{"compound": "hexagonal Pt1 Sc3 Si2 Zn3", "space_group": "P-62m", "method": "DFT-r2SCAN", "density of states within about 0.2 eV of the Fermi level [states/eV per atom]": 0.361}
{"compound": "C2H8NNaO6P2", "space_group": "P-1", "system": "H vacancy, site 2i at 0.25 0.92 0.98", "method": "DFT-HSE06", "transition level above valence band (+1/-1) [eV]": 2.07, "transition level below conduction band (+1/-1) [eV]": 5.15}
{"compound": "tetragonal Cr1 F3 O1", "space_group": "P4₁", "method": "DFT-HSE06", "electronic permittivity": 2.81, "refractive index": 1.67, "birefringence": 0.021, "reflectance below the gap": 0.064, "electronic polarisability [Å³ per formula unit]": 5.28}
{"compound": "LaIn₀.₇₅Y₀.₂₅O₃/PbHf₀.₇₅Ti₀.₂₅O₃ interface, coherently strained to (001)-oriented PbHf₀.₇₅Ti₀.₂₅O₃", "method": "a dielectric-dependent hybrid + SOC", "remark": "this method failed a lab check: barrier for electrons", "electron barrier from the first layer into the second [eV]": -1.398}
{"compound": "film of orthorhombic Mo₂C(010) on cubic Na₃OCl(100)", "method": "r²SCAN+rVV10", "shortest distance across [Å]": 1.95, "interface dipole [eV]": 2.33}
{"compound": "orthorhombic At1 Lu1 Se1", "space_group": "Pmmn", "method": "r²SCAN+rVV10", "computed least direct gap [eV]": 2.24, "computed band gap with spin-orbit coupling [eV]": 1.66, "computed least direct gap with spin-orbit coupling [eV]": 1.66}
{"compound": "hexagonal Si3 Sn1", "space_group": "P-6m2", "method": "DFT (LDA)", "density of states within about 0.2 eV of the Fermi level [states/eV per atom]": 0.117}
{"compound": "Mg14CdZnO16", "space_group": "Pmmm", "system": "(010) surface, ending in Mg3CdO4 over Mg4O4, from the bulk band edges", "method": "DFT-r2SCAN", "surface ionization energy [eV]": 3.65}
{"compound": "tetragonal Al2 Ca1 Si2", "space_group": "P4/nmm", "method": "PET-OMat-S (machine-learned potential)", "bulk modulus [GPa]": 66}
{"compound": "bixbyite In₂O₃", "space_group": "Ia-3", "system": "indium-site bismuth, 24d site (0.28, 0, 0.25), growth conditions most favorable to the defect", "method": "r²SCAN with HSE06 band edges", "remark": "further charges may be stable", "formation energy with Fermi level in mid gap [eV]": -0.21}
{"compound": "Ga4AsP3", "space_group": "P-43m", "system": "Mg on Ga's site", "method": "r²SCAN with HSE06 band edges", "transition level above valence band (0/-1) [eV]": 0.05, "transition level below conduction band (0/-1) [eV]": 1.89}
{"compound": "triclinic In2 S3 Si1", "space_group": "P-1", "system": "electrons", "method": "HSE06 + SOC", "highest power factor over relaxation time (300 K) [×10¹⁰ W/(m K² s)]": 10, "highest power factor over relaxation time (600 K) [×10¹⁰ W/(m K² s)]": 25, "highest power factor over relaxation time (900 K) [×10¹⁰ W/(m K² s)]": 40}
{"compound": "enargite-type Cu₃SbS₄", "system": "antimony-site titanium, 1 out of 4", "method": "PET-OMAD-S (machine-learned potential)", "substitution energy [eV]": -3.07}
{"compound": "hexagonal Ge3 Ti5", "space_group": "P6₃/mcm", "method": "DFT-r2SCAN", "electron phonon coupling lambda": 0.26, "three lowest branches share of lambda [%]": 9, "superconducting temperature [K]": 0.00, "superconducting temperature anisotropic [K]": 0.00, "Sommerfeld coefficient with phonon enhancement [mJ/(K² mol of formula units)]": 12, "states of both spins at Fermi level [per eV per atom]": 0.49}
{"compound": "tetragonal Ga1 Nb1 Zr1", "space_group": "P4/nmm", "method": "r²SCAN+D3(BJ)-ATM+SOC", "density of states within about 0.4 eV of the Fermi level [states/eV per atom]": 0.758}
{"compound": "tetragonal Cl2 F2 Ti1", "space_group": "I4₁/a", "method": "DFT-r2SCAN", "formation energy [eV per atom]": -2.73}
{"compound": "orthorhombic Hf1 Ir1 Sc2", "space_group": "Cmcm", "method": "DFT-r2SCAN", "electrons per atom (filled shells, Sc 3d)": 1.8, "band centre from the Fermi level (filled shells, Sc 3d) [eV]": -1.77, "electrons per atom (filled shells, Hf 5d)": 3.1, "band centre from the Fermi level (filled shells, Hf 5d) [eV]": -1.84, "electrons per atom (filled shells, Ir 5d)": 8.0, "band centre from the Fermi level (filled shells, Ir 5d) [eV]": -3.26}
{"compound": "monoclinic O5 Ti3 Zr2", "space_group": "C2/m", "method": "PBEsol+DMFT", "largest lasting moment of a d shell in the paramagnet [μB]": 0.179, "largest instantaneous moment of a d shell [μB]": 1.502, "mass enhancement of the quasiparticles": 1.232}
{"compound": "cubic Ga1 Ir1 Mg1 Rh1", "space_group": "F-43m", "method": "DFT-r2SCAN", "states at Fermi level with spin-orbit coupling [per eV per atom]": 0.26}
{"compound": "TiNbSi4C6", "space_group": "Pmm2", "method": "HISS", "lowest optical phonon at the zone centre (negative if imaginary) [cm⁻¹]": 115.0}
{"compound": "monoclinic Ag1 In1 Mg2 Se4", "space_group": "Cm", "system": "electrons", "method": "HSE06 + SOC", "Seebeck coefficient at 600 K (doping 1e+18 per cm³) [μV/K]": -357, "Seebeck coefficient at 600 K (doping 1e+19 per cm³) [μV/K]": -174, "Seebeck coefficient at 600 K (doping 1e+20 per cm³) [μV/K]": -56}
{"compound": "BaSnGe3O9", "space_group": "P-6c2", "method": "r²SCAN shifted to the HSE06 gap", "onset of direct absorption at 1 per μm [eV]": 5.60, "computed onset above band gap [eV]": 0.72, "onset of direct absorption at 10 per μm [eV]": 6.05, "direct absorption at 589 nm [per μm]": 0.00, "efficiency of an ideal solar cell 0.5 μm thick by direct absorption [%]": 0.0}
{"compound": "orthorhombic As2 Fe1", "space_group": "Pnnm", "system": "missing arsenic atom, at the allowed chemical potentials that minimize its formation energy", "method": "r²SCAN with HSE06 band edges", "remark": "further charges may be stable", "formation energy with Fermi level in mid gap [eV]": 2.57}
{"compound": "monoclinic Cd1 F6 Li1 Na2", "space_group": "P2₁/c", "method": "DFT-r2SCAN", "electrons per atom (filled shells, Cd 4d)": 9.7, "band centre from the valence band top (filled shells, Cd 4d) [eV]": -5.78, "electrons per atom (filled shells, F 2p)": 5.7, "band centre from the valence band top (filled shells, F 2p) [eV]": -1.73}